DFT results

| compound | symmetry | system | method | result |
|---|---|---|---|---|
| MgCuSn | F-43m | - | r²SCAN | minimum plasma energy over polarizations 7.10 eV; solar absorptivity of a planar surface 32 %; plasmonic FOM (−Re ε/Im ε) at 555 nm 0.00; spectral reflectance at 555 nm 19 %; T_vis (daylight, 10 nm thick film) 69 %; polarised reflectance contrast ΔR at 555 nm 0 points |
| Ra2Pt | R-3m, no. 166 | wavelength: 633, thickness: 10 | r²SCAN | minimum plasma energy over polarizations 2.64 eV; spectral reflectance at 633 nm 42 %; plasmonic FOM (−Re ε/Im ε) at 633 nm 0.21; lightness L* 65; red–green coordinate a* 7; CIE 1976 colour parameter b* 7 |
| Lu2NiIr | Fm-3m | wavelength: 633, thickness: 10 | PBEsol | minimum plasma energy over polarizations 5.57 eV; middle principal plasma frequency normalised by the highest 1; spectral reflectance at 633 nm 49 %; plasmonic FOM (−Re ε/Im ε) at 633 nm 0.26; lightness L* 70; red–green coordinate a* 8 |
| Ca2Mg14Ag3 | R-3m | wavelength: 350, thickness: 10 | PBEsol | minimum plasma energy over polarizations 4.29 eV; middle principal plasma frequency normalised by the highest 0.93; spectral reflectance at 350 nm 76 %; plasmonic FOM (−Re ε/Im ε) at 350 nm 2.18; lightness L* 91; red–green coordinate a* -1 |
| NaW2O6 | I4/mmm, no. 139 | - | r²SCAN | minimum plasma energy over polarizations 4.53 eV; solar absorptivity of a planar surface 42 %; plasmonic FOM (−Re ε/Im ε) at 633 nm 1.30; spectral reflectance at 633 nm 53 %; T_vis (daylight, 10 nm thick film) 98 %; polarised reflectance contrast ΔR at 633 nm 8 points |
| Na2SbBr4 | I4/mmm, no. 139 | wavelength: 633, thickness: 10 | PBE | minimum plasma energy over polarizations 0.10 eV; width of the transparency window above the lowest plasmon 0.32 eV; spectral reflectance at 633 nm 64 %; plasmonic FOM (−Re ε/Im ε) at 633 nm 0.00; lightness L* 69; red–green coordinate a* 25 |
| Rh5CdZnIn37 | P4, no. 75 | wavelength: 633, thickness: 10 | r²SCAN | minimum plasma energy over polarizations 2.39 eV; middle principal plasma frequency normalised by the highest 1; spectral reflectance at 633 nm 71 %; plasmonic FOM (−Re ε/Im ε) at 633 nm 0.63; lightness L* 87; red–green coordinate a* 0.00 |
| AcAu2 | P6/mmm | - | r²SCAN | minimum plasma energy over polarizations 4.38 eV; solar absorptivity of a planar surface 33 %; plasmonic FOM (−Re ε/Im ε) at 633 nm 1.38; spectral reflectance at 633 nm 75 %; T_vis (daylight, 10 nm thick film) 45 % |
| Cs7CdBC57 | Pm, no. 6 | wavelength: 633, thickness: 10 | r²SCAN | minimum plasma energy over polarizations 0.85 eV; middle principal plasma frequency normalised by the highest 0.95; width of the transparency window above the lowest plasmon 0.48 eV; spectral reflectance at 633 nm 25 %; plasmonic FOM (−Re ε/Im ε) at 633 nm 0.00; lightness L* 35 |
| AgBrCl | P-1, no. 2 | wavelength: 633, thickness: 10 | r²SCAN | minimum plasma energy over polarizations 0.39 eV; width of the transparency window above the lowest plasmon 0.58 eV; spectral reflectance at 633 nm 33 %; plasmonic FOM (−Re ε/Im ε) at 633 nm 0.21; lightness L* 66; red–green coordinate a* -5 |
| LiHgI | Cmcm, no. 63 | - | r2SCAN+rVV10 | minimum plasma energy over polarizations 0.01 eV; solar absorptivity of a planar surface 64 %; plasmonic FOM (−Re ε/Im ε) at 633 nm 0.00; spectral reflectance at 633 nm 39 % |
| Ti2Cu2In | P4/mbm, no. 127 | wavelength: 300, thickness: 10 | r²SCAN | minimum plasma energy over polarizations 1.09 eV; middle principal plasma frequency normalised by the highest 0.34; spectral reflectance at 300 nm 37 %; plasmonic FOM (−Re ε/Im ε) at 300 nm 0.00; lightness L* 80; red–green coordinate a* 0.00 |
| BiZnF6 | R-3, no. 148 | - | r2SCAN+rVV10 | minimum plasma energy over polarizations 1.74 eV; solar absorptivity of a planar surface 81 %; plasmonic FOM (−Re ε/Im ε) at 633 nm 0.00; spectral reflectance at 633 nm 20 % |
| MgPd4PtSe | P4/mmm, no. 123 | wavelength: 633, thickness: 10 | PBEsol | minimum plasma energy over polarizations 2.89 eV; middle principal plasma frequency normalised by the highest 0.79; spectral reflectance at 633 nm 66 %; plasmonic FOM (−Re ε/Im ε) at 633 nm 0.55; lightness L* 82; red–green coordinate a* 2 |
| Ca3ZrN4 | I4/mmm, no. 139 | - | r2SCAN+rVV10 | minimum plasma energy over polarizations 1.56 eV; solar absorptivity of a planar surface 59 %; luminous transmittance T_lum at a film thickness of 20 nm 49 % |
| Ag2I3Br4 | R-3m | - | r²SCAN | minimum plasma energy over polarizations 1.11 eV; solar absorptivity of a planar surface 73 %; plasmonic FOM (−Re ε/Im ε) at 633 nm 0.00; spectral reflectance at 633 nm 27 %; T_vis (daylight, 10 nm thick film) 38 % |